La2Mn3N4 [P-1]
functional: r2SCAN meta-GGA
ρ: 6.20 g/cm³
energy relative to competing phases: 4 meV per atom
crystal binding energy relative to isolated atoms: 5.09 eV per atom

Na3Tm5Ag2Te10 [P-3m1]
functional: HSEsol
remark: 4f levels left out
calculated band gap E_g: 0.73 eV

Ca13Mg8Te7O42 [R3]
functional: HSE06 hybrid DFT
calculated band gap E_g: 4.59 eV

DyAgSe2 [P212121]
functional: r2SCAN meta-GGA
ΔE_f: -1.42 eV per atom

scheelite-type NaO4Re
functional: PET-OMAD-S (machine-learned potential)
bulk modulus B_0: 28 GPa

Zn2NCl [I-42d]
functional: r2SCAN meta-GGA
ρ: 4.56 g/cm³
energy relative to competing phases: 14 meV per atom
crystal binding energy relative to isolated atoms: 2.89 eV per atom

ErS2 [Pnma]
functional: r2SCAN meta-GGA
ρ: 6.25 g/cm³
energy relative to competing phases: 227 meV per atom
density of states at the Fermi level: 0.03 per eV per atom

ScIrSi3 [I4mm]
functional: MACE-MPA-0 (machine-learned potential)
bulk modulus B_0: 136 GPa

β-brass (CuZn) [Pm-3m], +1% biaxial strain in the (111) plane
functional: r2SCAN meta-GGA
lowest Γ-point phonon frequency excluding acoustic modes (imaginary reported as negative): 196.6 1/cm

CaCuO2 [Cmcm]
functional: rev-vdW-DF2
ρ: 4.48 g/cm³
density of states at the Fermi level: 0.176 per eV per atom

HfMoS3 [P21/m]
functional: r2SCAN meta-GGA
DOS within ~0.2 eV of E_F: 0.263 states/eV per atom

AlB2-type YB2 [P6/mmm]
functional: DFT (PBEsol)
lattice parameter along the a axis: 3.273 Å
c: 3.822 Å
ρ: 5.176 g/cm³
average nearest-neighbour interatomic distance: 2.156 Å
lab value: a = 3.298 Å (AlB2 type), density = 5.05 g/cm³ (AlB2 type, calculated from the unit cell)

TaMn6Ir6 [Cmmm]
functional: r2SCAN meta-GGA
ρ: 14.90 g/cm³
energy relative to competing phases: 28 meV per atom
crystal binding energy relative to isolated atoms: 5.88 eV per atom
density of states at the Fermi level: 0.45 per eV per atom

Li3GeVO5 [C2/m]
functional: r2SCAN+U+rVV10
ρ: 4.32 g/cm³
energy relative to competing phases: 41 meV per atom

CuCl [F-43m], on the lattice of CuBr
functional: r2SCAN meta-GGA
hole eff. mass (directional harmonic avg.): 1.196 m₀
lab value: unstrained CuCl (F-43m): hole mass = 2 m_e

Sr2PO3F3 [P-1]
functional: r2SCAN meta-GGA
magnetic moment: 0.00 Bohr magnetons per atom

BaCuSbF [P4/nmm]
functional: r2SCAN+rVV10
ρ: 6.33 g/cm³
crystal binding energy relative to isolated atoms: 4.41 eV per atom
density of states at the Fermi level: 0.32 per eV per atom

NaCuMnS2 [P3m1]
functional: r2SCAN+rVV10, averaged at 300 K
average hole effective mass: 0.84 m₀

thallium(I) oxide [P-3m1]
functional: r2SCAN, of the electrons alone, at long wavelengths
birefringence Δn: 0.266
RI: 3.437

platinum dioxide, nanosheet, two stacked monolayers, same orientation, oxygen above deeper-lying oxygen
functional: vdW-DF-C09
binding energy per unit area between the two layers: 0.676 J/m2

potassium chloride
functional: HSE06 hybrid DFT
calculated band gap E_g: 6.50 eV
lab value: band gap = 8.5 eV (NaCl structure, approximate value)

AgAlSSe [R3m]
functional: MACE-MPA-0 (machine-learned potential)
Hill shear modulus: 10.36 GPa
E_VRH: 28.89 GPa
elastic stiffness c11: 61.47 GPa
elastic stiffness c12: 35.34 GPa
elastic stiffness c13: 37.51 GPa
elastic stiffness c33: 69.64 GPa

KGaSe2 [C2/c]
functional: r2SCAN+rVV10
remark: without LO-TO splitting
maximum zone-center phonon frequency (no LO-TO splitting): 287 1/cm

Ni3BeSi4 [R3m]
functional: r2SCAN meta-GGA
ρ: 5.19 g/cm³
energy relative to competing phases: 31 meV per atom
crystal binding energy relative to isolated atoms: 4.95 eV per atom
density of states at the Fermi level: 0.16 per eV per atom